[r2SCAN+rVV10] Sc3Ge6SbTe12 (C2/m, No. 12): total magnetic moment = 0.00 μB/formula unit